Simulation summary

| crystal | space group | case | functional | remark | result |
|---|---|---|---|---|---|
| YSbS3 | P21/m | sulfur self-interstitial (S_i) | r2SCAN+rVV10 with HSE06 band edges | further charges may be stable | transition level above valence band (0/-2) 0.56 eV; transition level below conduction band (0/-2) 0.83 eV |
| Ca8Pd2In | C2/m | - | r²SCAN | - | states at the Fermi level 0.59 per eV per atom |